When rhombohedral Pt2Te3(0001) surface [#166] is calculated with r2SCAN+rVV10, the surface energy is 0.25 J/m².
When triclinic Li2MnV(PO4)2(OH)2 [#2] is calculated with r2SCAN+U, the hole mass (at 10° from [111]) is 13 m_e and the hole mass (at 7° from [11−1]) is 23 m_e.
When cubic CaIrP [#198] is calculated with r²SCAN, the absorption of a small sphere in water (400 to 700 nm) is 15 μm²/μm³ and the absorption of a small sphere in water (700 to 1350 nm) is 5.9 μm²/μm³.
When Pb(001) on a BaO-terminated cubic perovskite-type BaTiO3(001) substrate is calculated with r2SCAN+rVV10 with HSE06 band edges, the electron barrier is 2.07 eV.
When Hf2Se [P63/mmc] is calculated with r²SCAN, the density is 11.56 g/cm³, the energy above competing phases is -43 meV/atom, the cohesive energy is 6.02 eV/atom and the states at Fermi level is 0.35 per eV per atom.
When Ti6RhTe2 [P-62m] is calculated with r²SCAN, the resistivity times mean free path along worst axis is 47.6 ×10⁻¹⁶ Ω m².
We ran HSE on cubic IrRhZnIn [#215] and found that its theoretical band gap is 0.00 eV.
When triclinic Ga11O15N [#1] is calculated with r²SCAN, the theoretical band gap is 2.48 eV.